DFT results

| formula | symmetry | theory | elastic constant C44 [GPa] | Poisson's ratio (Hill average) | longitudinal speed of sound in a polycrystal [km/s] | transverse speed of sound in a polycrystal [km/s] | elastic Debye temperature [K] |
|---|---|---|---|---|---|---|---|
| hexagonal SrAg$_2$Ga$_3$ | P6/mmm | PET-OMat-S (machine-learned potential) | 26.37 | 0.314 | 3.648 | 1.899 | 229.3 |
| tetragonal Ga$_2$SiTe | I$\bar{4}$2d | PET-OMAD-S+D3(BJ) (machine-learned potential) | 38.92 | 0.300 | 4.448 | 2.378 | 272.1 |